First-principles data

BLYP run on PbGe3O8 (space group C2/m), -0.8% uniaxial strain along [010] (remark: doubtful: the gap is so narrow that the bands may be inverted) finished: hole effective mass (harmonic mean over directions) = 1.819 m₀
DFT-LDA run on CaHfS3 (space group R-3) finished: hole effective mass (harmonic mean over directions) = 0.577 m₀
r2SCAN-L run on BiGa2AlN4 (bismuth gallium aluminum nitride) (space group I-4) finished: hole effective mass (harmonic mean over directions) = 1.262 m₀
HSE06 hybrid DFT run on NaSrSb (sodium strontium antimonide) (space group F-43m) finished: hole effective mass (harmonic mean over directions) = 2.829 m₀
r2SCAN+D3(BJ) run on MoW2Se4Te2 (space group P3m1), +0.75% biaxial strain in the (0001) plane (remark: doubtful) finished: hole effective mass (harmonic mean over directions) = 1.137 m₀
SOGGA11 run on LiTaN2 (space group I-42d) finished: hole effective mass (harmonic mean over directions) = 1.596 m₀
DFT (PBEsol) run on ordered Mg0.5Zn0.5PbTe2 (space group R3m) finished: hole effective mass (harmonic mean over directions) = 0.532 m₀
r2SCAN meta-GGA run on In2AlP2As (space group P3m1), +0.8% biaxial strain in the (0001) plane finished: hole effective mass (harmonic mean over directions) = 0.209 m₀, ΔE vs. the undeformed cell = 1.442 meV atom⁻¹, average in-plane stress (tensile positive) = 1.173 GPa